Q: What does r²SCAN give for the Nb2AlGdO6 (0 1 0) surface (space group C2) (remark: may be polar)?
A: The surface energy is 1.86 J/m².

Q: What does r²SCAN give for the RuThAsO (1 1 2) surface (space group P4/nmm)?
A: The surface energy is 1.29 J/m².

Q: What does r²SCAN+rVV10 give for the (10-13) surface of NaTaTe2 (space group P63/mmc) (remark: may be polar)?
A: The surface energy is 0.61 J/m².

Task: estimate the optB88-vdW result for the InBaP (1 0 0) surface (space group Pnma) (3.8 Å thick film) (remark: doubtful: it includes the strain energy of another functional's geometry).
Answer: surface energy 0.66 J/m²

Task: estimate the r²SCAN result for the AcSi3 (10-14) surface (space group R-3m).
Answer: surface energy 0.53 J/m²

Task: estimate the LDA result for the Pd5Co (1 0 0) surface (space group Cmmm) (7.6 Å thick film) (remark: doubtful: it includes the strain energy of another functional's geometry).
Answer: surface energy 2.33 J/m²

Q: What does PBEsol give for the (010) surface of SrLaIr2Ge4 (space group Amm2) (11.0 Å film)?
A: The surface energy is 1.23 J/m².

Task: estimate the r²SCAN result for the lead hexafluorozirconate (1 1 1) surface (space group Cmme).
Answer: surface energy 0.40 J/m²

Q: What does r²SCAN give for the Al3GaP2S3 (0 0 1) surface (space group P21)?
A: The surface energy is 0.65 J/m².

Task: estimate the r²SCAN result for the MgBaO2 (10-10) surface (space group P3121) (another cut of the same face).
Answer: surface energy 1.12 J/m²

Task: estimate the r²SCAN result for the (11-20) surface of Mg2Zn3SSe4 (space group R3m) (6.0 Å film).
Answer: surface energy 0.49 J/m²

Q: What does r²SCAN+rVV10 give for the HgGeSb2 (2 1 1) surface (space group I-42d)?
A: The surface energy is 0.52 J/m².

Q: What does r²SCAN give for the zinc-blende Ge0.5Si0.5 (2 1 1) surface (remark: may be polar)?
A: The surface energy is 1.41 J/m².

Q: What does r²SCAN give for the pseudocubic Si3P4 (1 0 0) surface (space group P-43m)?
A: The surface energy is 0.77 J/m².

Q: What does r²SCAN give for the TaGaPb2O6 (11-23) surface (space group R3)?
A: The surface energy is 0.96 J/m².

Q: What does r²SCAN+rVV10 give for the chalcopyrite SnCdSb2 (1 0 0) surface?
A: The surface energy is 0.57 J/m².